When rhombohedral Pb4CdSTe4 in R-3m is calculated with HSE06, the ΔHf is -0.46 eV/atom.

We ran r2SCAN on cubic ordered In0.25Al0.75Sb in P-43m and found that its Fröhlich-model mass m* of valence-band holes is 0.45 m_e and its Fröhlich effective mass for electrons is 0.27 m_e.

When B6P (R-3m) is measured, the thermal conductivity is 0.38 W/(cm K), or 38 W/(m K) (rhombohedral). We ran Boltzmann equation in the hybrid HSE06 on rhombohedral B6P in R-3m (temperature: 300, grain: 100) and found that its average lattice thermal conductivity at 300 K from the Boltzmann transport equation (HSE06) is 221.39 W/m-K, its HSE06 Boltzmann-transport lattice thermal conductivity κl along the poorest-conducting direction at 300 K is 206.14 W/m-K, its ratio of κL along the most conductive direction to that along the least conductive at 300 K (Boltzmann transport, HSE06) is 1.11, its average fractional linewidth Γ/ω at T = 300 K from the HSE06 phonon BTE is 0.13 %, its wave-like tunneling fraction of κL at 300 K from the Boltzmann transport equation with HSE06 is 0.12 % and its HSE06 mean phonon thermal conductivity κph from the Boltzmann transport equation at 300 K and 100 nm grain size is 48.56 W/m-K.

When triclinic KGaAs2O7 in P-1 is calculated with r2SCAN, the ΔHf is -1.68 eV/atom.

When monoclinic Y2Mn2C3 in C2/m is calculated with r2SCAN, the free-carrier plasma frequency is 2.89 eV, the vF,rms is 3.53 ×10⁵ m/s, the product of electrical resistivity ρ and carrier mean free path λ is 21.8 ×10⁻¹⁶ Ω m², the lowest plasma frequency ωp is 1.67 eV, the maximum plasma energy ħω_p is 4.25 eV and the electrical resistivity times electron mean free path (ρ·λ) for transport along the best axis is 10.6 ×10⁻¹⁶ Ω m².

We ran PBEsol on rhombohedral Ni3Zn3Al in R-3m (remark: without LO-TO splitting) and found that its highest-frequency Γ mode without LO–TO splitting is 351 cm⁻¹.

We ran PET-OMAD-S (machine-learned potential) on monoclinic Sc2BN3 in C2/m and found that its lowest Γ-point phonon frequency excluding acoustic modes (imaginary reported as negative) is -306.3 cm⁻¹.

We ran PBEsol on CuAu-ordered GaAlN2 in P-4m2 (at 4 GPa) and found that its lowest Γ-point phonon frequency excluding acoustic modes (imaginary reported as negative) is 252.2 cm⁻¹, its orientation-averaged phonon thermal conductivity at 300 K is 149.6 W/m-K, its κph(300 K) perpendicular to the c axis is 163.8 W/m-K, its lattice thermal conductivity parallel to c (300 K) is 121.4 W/m-K and its average lattice thermal conductivity of the isotopically pure crystal at 300 K is 161.2 W/m-K.

When tetragonal GdFe2Si2 in I4/mmm is calculated with r2SCAN, the volume magnetization μ0M is 1.79 T and the spin polarization ratio at the Fermi level is 22 %.

We ran r2SCAN on InGaO2 in R-3m and found that its ΔHf is -1.63 eV/atom.

We ran r2SCAN+U on Fe2F5 in P-1 (remark: the magnetic order is undecided) and found that its net spin moment is 0.00 μB/atom.

When triclinic Au3AlO4 in P-1 is calculated with r2SCAN, the bulk elastic modulus is 142 GPa.

When tetragonal Ti2Nb in I4/mmm is calculated with WC, the DOS near EF (about ±0.2 eV) is 1.678 states/eV per atom and the average Fermi velocity is 2.741 10⁵ m/s.

When tetragonal NbMoF6 in P4/mmm is calculated with PET-OMat-S (machine-learned potential), the single-crystal elastic constant C44 is 6.04 GPa and the polycrystalline Poisson's ratio ν (Hill average) is 0.355.

When cubic TaVMoFe in F-43m is calculated with r2SCAN, the net spin moment is 0.17 μB/atom.

We ran r2SCAN on the V3B2/c-BN(001) interface and found that its interfacial energy γ is 3.99 J/m2.

When Sc3Hf4Zr in Pmm2 is calculated with r2SCAN, the ρλ figure of merit along the worst transport axis is 26.1 ×10⁻¹⁶ Ω m².

When MgZnSi in P-62m is calculated with PET-OMAD-S (machine-learned potential), the Voigt–Reuss–Hill shear modulus is 30.66 GPa, the modulus of elasticity (Hill average) is 80.51 GPa, the single-crystal elastic constant C11 is 118.4 GPa, the single-crystal elastic constant C12 is 47.66 GPa, the single-crystal elastic constant C13 is 50.50 GPa and the single-crystal elastic constant C33 is 112.4 GPa.

When TiCo6Ge6 in P6/mmm is calculated with r2SCAN, the net spin moment is 0.00 μB/atom.

When amorphous Zr–Cu (64 at.% Zr and 36 at.% Cu) is calculated with r2SCAN (remark: a learned potential made the glass), the Kubo–Greenwood ρdc at 300 K is 165 micro-ohm cm.

We ran r2SCAN + spin-orbit coupling on conduction-band electrons in monoclinic Ca2PtSnO6 in P21/c and found that its 900 K Seebeck coefficient when doped to 1e+18 carriers per cubic centimeter is -766 μV K⁻¹, its 900 K Seebeck coefficient when doped to 1e+19 carriers per cubic centimeter is -569 μV K⁻¹, its 900 K Seebeck coefficient when doped to 1e+20 carriers per cubic centimeter is -371 μV K⁻¹ and its 900 K Seebeck coefficient when doped to 1e+21 carriers per cubic centimeter is -178 μV K⁻¹.

When monoclinic Cu2In2TeS3 in C2 is calculated with PBEsol, the Voigt–Reuss–Hill shear modulus is 24.38 GPa, the modulus of elasticity (Hill average) is 65.35 GPa, the highest zone-center phonon frequency of the computed cell is 300.4 cm⁻¹, the alloy formation enthalpy from the I-42d parent compounds CuInS2 and CuInTe2 is 25.03 meV/atom, the polycrystalline Poisson's ratio ν (Hill average) is 0.340 and the longitudinal wave velocity of the polycrystalline aggregate is 4.355 km/s.

We ran SCAN+rVV10 on rhombohedral ordered Ga0.5In0.5S in R-3m and found that its ΔHf is -0.53 eV/atom.

When monoclinic BaBeSiO4 in Cm is calculated with r2SCAN, the largest electro-optic tensor element rij is 3.30 pm/V, the largest EO figure of merit n³r is 15.5 pm/V and the largest electro-optic n³r normalised to the permittivity along the field is 1.84 pm/V.

When a neutral C vacancy in TaNbC2 in P63/mmc is calculated with r2SCAN, the M_tot(with vacancy) − M_tot(pristine) is 0.00 μ_B.

We ran r2SCAN on cubic NiIr5S8 in F-43m and found that its mean Ni Bader volume is 13.4 Å³, its mean Ir Bader volume is 16.3 Å³ and its mean S Bader volume is 17.3 Å³.

We ran r2SCAN on MgTa2N4 in Cmcm and found that its αe is 1.26, its polaron binding energy for electrons is 90 meV, its polaron mass for electrons is 1.0 m_e, its hole polaron coupling constant (Froehlich alpha) is 0.891, its Eb (hole polaron) is 64 meV and its hole polaron effective mass is 0.54 m_e.

When trigonal BSe in P-3m1 is calculated with HSE06 (remark: doubtful: it includes the strain energy of another functional's geometry), the ΔHf is -0.22 eV/atom.

We ran HSE06 on rhombohedral Ca2Fe3Sb(PO4)6 in R3 and found that its max. abs. magnetic moment per Fe atom (within atomic spheres) is 4.10 μ_B.

When the tetragonal CoPt2Ni (110) surface in P4/mmm (5.7 Å thick film) is calculated with r2SCAN, the net spin moment is 1.01 μB/atom.

We ran r2SCAN on monoclinic Ba3Ge4Si2 in C2/m and found that its ΔHf is -0.52 eV/atom.

When Y2Ir2O7 in Fd-3m is calculated with r2SCAN, the net spin moment is 0.18 μB/atom.